| Formula | Space group | Method | Remark | Total moment μ<sub>tot</sub> [μB per formula unit] |
|---|---|---|---|---|
| Mn<sub>14</sub>CuSe<sub>14</sub>At | I-4, #82 | r2SCAN | - | 0.00 |
| Au<sub>3</sub>KS<sub>2</sub> | P-3m1, #164 | HSEsol | - | 0.00 |
| LiGdSn | P63mc | r2SCAN | - | 0.00 |
| Al<sub>3</sub>BeAs<sub>3</sub>Te | Pmn2<sub>1</sub>, #31 | HSEsol | - | 0.00 |
| Li3Y3MnS8 | R-3m, No. 166 | r2SCAN | - | 0.00 |
| Ga<sub>5</sub>BaSi<sub>3</sub> | P4mm, #99 | r2SCAN | - | 0.00 |
| GaRhGd | P-62m, #189 | r2SCAN | another spin order may be lower | 7.19 |
| ThOCN<sub>2</sub> | P2<sub>1</sub>/m, #11 | r2SCAN | - | 0.00 |
| ZnBe<sub>2</sub>Na<sub>3</sub>P<sub>3</sub> | Cmcm, #63 | r2SCAN | - | 0.00 |
| Ta<sub>2</sub>LaB<sub>2</sub>C | I4/mmm, #139 | r2SCAN | - | 0.00 |
| SnZnCuAgTe<sub>4</sub> | I-4, #82 | HSE06+D3 | - | 0.00 |
| Nb<sub>4</sub>ZrBa<sub>6</sub>O<sub>18</sub> | R-3m, #166 | HSE06 | - | 0.00 |
| Mn<sub>3</sub>PdCo<sub>3</sub> | R3, #146 | PBEsol | another spin order may be lower | 2.39 |
| Al<sub>6</sub>Cs<sub>4</sub>O<sub>11</sub> | R-3m, #166 | r2SCAN | - | 0.00 |
| RhAg3Pd2 | P4/mmm | LDA | another spin order may be lower | 0.61 |
| Cu<sub>8</sub>Ni<sub>4</sub>Ca | I4/mmm, #139 | r2SCAN | - | 0.00 |
| Sn<sub>7</sub>PbTe<sub>8</sub> | R3m, #160 | r2SCAN+rVV10 | - | 0.00 |
| NiW<sub>2</sub>Ti<sub>3</sub>Si<sub>3</sub> | Amm2, #38 | PBE | - | 0.00 |
| CsNaThTe3 | Cmcm | r2SCAN | - | 0.00 |
| CoMnB | Pmma, #51 | r2SCAN | - | 3.95 |
| BaZnCl4 | Pnna | r2SCAN+rVV10 | - | 0.00 |
| dilithium iron tetrachloride | Cmmm, #65 | PBEsol | other calculations of this phase find no net moment | 4.00 |
| FePd8Cu2 | C2/m | PBEsol | - | 5.04 |
| Hf3Ta | Fm-3m | r2SCAN | - | 0.17 |